r2SCAN predicts that Ca3Ga2Ge2 in C2/m has an average Bader charge of Ca of 1.37 e, an average Bader charge of Ga of -0.73 e and an average Bader charge of Ge of -1.33 e.
r2SCAN gives Sc5Pd6Ga in Immm, No. 71 an average Bader charge of Sc of 1.61 e, an average Bader charge of Pd of -1.36 e and an average Bader charge of Ga of 0.11 e.
r2SCAN gives ScPd5Al in P4/mmm an average Bader charge of Sc of 1.66 e, an average Bader charge of Pd of -0.73 e and an average Bader charge of Al of 1.99 e.
r2SCAN predicts that Cs3KCd2Sn2 in Pm, No. 6 has an average Bader charge of Cs of 0.66 e, an average Bader charge of K of 0.75 e, an average Bader charge of Cd of -0.29 e and an average Bader charge of Sn of -1.08 e.
r2SCAN gives Ni2Rh3Pt3 in Pmmm, No. 47 an average Bader charge of Ni of 0.43 e, an average Bader charge of Rh of 0.05 e and an average Bader charge of Pt of -0.34 e.
r2SCAN+rVV10 gives CeYbCuTe3 in Cmcm, No. 63 an average Bader charge of Ce of 1.63 e, an average Bader charge of Yb of 1.49 e, an average Bader charge of Cu of 0.12 e and an average Bader charge of Te of -1.08 e.
r2SCAN+U gives RbZn2NpCl8 in R-3 an average Bader charge of Rb of 0.91 e, an average Bader charge of Zn of 1.18 e, an average Bader charge of Np of 2.15 e and an average Bader charge of Cl of -0.68 e.
r2SCAN+U gives Na2TiF5 in P21/c an average Bader charge of Na of 0.91 e, an average Bader charge of Ti of 2.20 e and an average Bader charge of F of -0.80 e.